Calculated properties

defect chalcopyrite CdGa2Se4 by PET-OMat-S (machine-learned potential) => unit cell volume (14 atoms) 379.7 Å³
GeO4Si (Pnc2) by MACE-MPA-0+D3(BJ) (machine-learned potential) => cell volume 102.7 Å³, number of formula units Z 2